crystal  case  theory  phononic part of the thermal conductivity [W/(m K)]  lattice thermal conductivity κ$_{pure}$ of isotopically pure material [W/(m K)]  lattice thermal conductivity κ$_L$ for 100 nm grains [W/(m K)]  lattice contribution to the thermal diffusivity [mm²/s]  volumetric heat capacity at constant volume [MJ/(m³ K)]  mode-heat-capacity-weighted average anharmonic linewidth as a percentage of frequency
beta-Mo$_2$HfO$_8$  at 300 K  DFT (r2SCAN)  2.5  2.5  2.0  1.1  2.33  2.6